DFT results

| formula | symmetry | system | method | result |
|---|---|---|---|---|
| LiAs3O8 | C2/m | -1.5% biaxial strain in the (001) plane | PBEsol | ΔE vs. the undeformed cell 4.214 meV atom⁻¹; mean biaxial stress (tension positive) -3.475 GPa |
| C<sub>7</sub>H<sub>9</sub>CuMo<sub>3</sub>N<sub>5</sub>O<sub>10</sub> | No. 11 | - | r²SCAN+rVV10 | nearest-neighbour N–H distance 1.01 Å; nearest-neighbour C–H distance 1.08 Å; nearest-neighbour C–N distance 1.31 Å; nearest-neighbour Mo–O distance 1.69 Å; nearest-neighbour Cu–O distance 1.93 Å |
| IrMg<sub>3</sub>(10-11) surface | No. 185 | half a plane of Ir termination above MgIr | r2SCAN | work function Φ 3.91 eV |
| BeSiSb2 | I-42d | - | r²SCAN+rVV10 | per-atom electron population of the occupied Si(3p) states 2.7; per-atom electron population of the occupied Sb(5s) states 1.4; centre of gravity of the occupied Sb 5s states with respect to the top of the valence band -9.88 eV; per-atom electron population of the occupied Sb(5p) states 3.3; centre of gravity of the occupied Sb 5p states with respect to the top of the valence band -3.29 eV |
| Au<sub>2</sub>Ag<sub>3</sub>Mg | No. 65 | - | r2SCAN | Fermi-level DOS including spin-orbit effects 0.27 per eV per atom |
| Ca<sub>2</sub>SrP | No. 166 | - | r²SCAN+rVV10 | nearest-neighbour Ca–P distance 2.83 Å; d<sub>NN</sub>(Sr–Sr) 4.23 Å |
| AlGa<sub>3</sub>BAs<sub>5</sub>(010) surface | No. 8 | 3.9 Å thick | HSE06 | γ<sub>surf</sub> 0.52 J/m2 |
| Sr2Pb4O4BrCl3 | P1 | -3% biaxial strain in the (001) plane | rev-vdW-DF2 | average electron effective mass 0.56 m₀ |
| Ba<sub>2</sub>MgB<sub>2</sub>O<sub>6</sub> | No. 166 | Mg vacancy | DD-RSH-CAM | (2+/0) level relative to the valence band maximum 1.10 eV; (2+/0) level's depth below the conduction band minimum 7.36 eV; (0/-) level relative to the valence band maximum 1.88 eV; (0/-) level's depth below the conduction band minimum 6.59 eV; (-/2-) level relative to the valence band maximum 2.13 eV; (-/2-) level's depth below the conduction band minimum 6.34 eV |
| Cu<sub>2</sub>Cd<sub>0.917</sub>Mg<sub>0.083</sub>SiSe<sub>4</sub> | No. 31 | chemically disordered alloy | HSE06 | calculated E<sub>g</sub> 1.61 eV |
| Ba3ZrTa2O9 | P4/mmm | S substituting for O (site 2 of 4), 1 in 18 | PBEsol | substitutional energy 3.73 eV |
| cadmium thiogallate (Ga<sub>2</sub>CdS<sub>4</sub>) | - | neutral Cd vacancy | r2SCAN | total magnetic moment difference (cell with one vacancy minus perfect cell) 0.00 Bohr magnetons |